First-principles data

DFT (r2SCAN) predicts that monoclinic tungsten(IV) oxide has a magnetic moment per formula unit of 0.00 μB.
DFT (r2SCAN) gives orthorhombic FeNpSi [Pnma] a magnetic moment of 0.00 μB per formula unit.
DFT (r2SCAN) gives monoclinic Zr3Zn2Ca8O16 [C2/m] a total spin moment per formula unit of 0.00 μB.
DFT (r2SCAN) predicts that Ca3Zr2O7 [Cmcm] has a total spin moment of 0.00 μB/formula unit.
r2SCAN+rVV10 predicts that triclinic SiN2O7 [P-1] (remark: the magnetic order is undecided) has a magnetic moment of 0.00 μB/formula unit.
r2SCAN+U predicts that cubic MoV3O6 [Ia-3] (remark: the magnetic order is undecided) has a magnetic moment per formula unit of 1.5 μB.
vdW-DF gives rhombohedral Cr3Ti2Hf2N7 [R3m] (remark: another spin order may be lower) a total magnetic moment of 6.02 μB/formula unit.
DFT (r2SCAN) predicts that orthorhombic AgCr2N [Pmmn] (remark: not the ground state) has a net magnetic moment of 2.82 μB per formula unit.
PBEsol+SOC predicts that tetragonal Ag3Ti5 [P4/mmm] (remark: another spin order may be lower) has a net magnetic moment of 0.68 μB per formula unit.
r2SCAN+U predicts that cubic NiBiBa2O6 [Fm-3m] has a net moment per formula unit of 1.0 μB.
r2SCAN+rVV10 predicts that monoclinic Ag5LaBa2S6 [C2/m] has a magnetic moment of 0.00 μB per formula unit.
DFT (r2SCAN) predicts that K3GaSe3 [P21/c] has a total spin moment of 0.00 μB per formula unit.